Calculated properties

HSE06 + SOC gives holes in Li2O in P42/mnm a Seebeck coefficient (1e+18 cm⁻³ doping, 900 K) of 780 μV K⁻¹, a Seebeck coefficient (1e+19 cm⁻³ doping, 900 K) of 582 μV K⁻¹, a Seebeck coefficient (1e+20 cm⁻³ doping, 900 K) of 386 μV K⁻¹ and a Seebeck coefficient (1e+21 cm⁻³ doping, 900 K) of 207 μV K⁻¹.

r2SCAN + SOC gives holes in the valence band of half-Heusler ThPtSn (remark: The undoped crystal's own electrons and holes change the coefficient by 10 μV/K or more up to 10¹⁸ per cm³ at 600 K and up to 10¹⁹ at 900 K, and the second set's often at heavier doping and lower temperature too. Those values hang on the gap, and on giving electrons and holes the same relaxation time. HSE06 gives these bands a gap of 0.95 eV) a Seebeck coefficient (1e+18 cm⁻³ doping, 900 K) of 69 μV K⁻¹, a Seebeck coefficient (1e+19 cm⁻³ doping, 900 K) of 396 μV K⁻¹, a Seebeck coefficient (1e+20 cm⁻³ doping, 900 K) of 324 μV K⁻¹ and a Seebeck coefficient (1e+21 cm⁻³ doping, 900 K) of 143 μV K⁻¹.